{"compound": "VPSe", "space_group": "Immm", "system": "+2.25% biaxial strain in the (001) plane, other dimensions held", "method": "PBEsol+DMFT", "electronic heat capacity coefficient [mJ/(mol K²)]": 14.682}
{"compound": "melt-quenched amorphous SiO2-Li2O (molar ratio 97.4:2.6)", "method": "r2SCAN+rVV10", "remark": "a learned potential made the glass", "phonon entropy at 300 K [k_B per atom]": 1.68, "zero point energy EZP [meV atom⁻¹]": 104}
{"compound": "Mo2Se3S", "space_group": "P3m1", "method": "r2SCAN+rVV10", "S_vib(50 K) [J/(mol K)]": 10.8, "S_vib(100 K) [J/(mol K)]": 42.6, "S_vib(200 K) [J/(mol K)]": 109.8, "S_vib(298 K) [J/(mol K)]": 160.2, "S_vib(600 K) [J/(mol K)]": 259.2, "S_vib(1000 K) [J/(mol K)]": 334.2}
{"compound": "Mg6In2N", "space_group": "#225", "method": "DFT-r2SCAN", "molar heat capacity at constant volume at 50 K [J/(mol K)]": 52.2, "molar heat capacity at constant volume at 100 K [J/(mol K)]": 122.4, "molar heat capacity at constant volume at 200 K [J/(mol K)]": 183.6, "molar heat capacity at constant volume at 298 K [J/(mol K)]": 203.4, "molar heat capacity at constant volume at 600 K [J/(mol K)]": 218.7, "molar heat capacity at constant volume at 1000 K [J/(mol K)]": 222.3}
{"compound": "Y2Bi4O8Te", "space_group": "#123", "method": "r2SCAN+rVV10, harmonic", "ratio of upper to lower edge energy of the lowest-energy phonon gap with the r2SCAN meta-GGA (taken as 1 if gapless)": 1, "r2SCAN ZPE [meV atom⁻¹]": 48.9, "vib. entropy (298 K, r2SCAN) [J/(mol K)]": 412}
{"compound": "MgRu2B2", "space_group": "P4/mbm", "method": "DFT-r2SCAN", "convex hull distance ΔE_hull [meV atom⁻¹]": 94, "cohesive energy per atom [eV atom⁻¹]": 5.61, "density of states at the Fermi level [per eV per atom]": 0.39, "Sommerfeld constant without mass enhancement [mJ/(mol K²)]": 4.60, "volumetric mass density [g/cc]": 7.79}
{"compound": "Sc5RhPd4", "space_group": "#123", "method": "PBEsol+DMFT", "electronic heat capacity coefficient [mJ/(mol K²)]": 14.18}
{"compound": "VFeNiRh", "space_group": "#47", "method": "DFT-r2SCAN", "convex hull distance ΔE_hull [meV atom⁻¹]": 0.0, "cohesive energy per atom [eV atom⁻¹]": 5.15, "density of states at the Fermi level [per eV per atom]": 0.43, "Sommerfeld constant without mass enhancement [mJ/(mol K²)]": 4.08, "volumetric mass density [g/cc]": 9.03}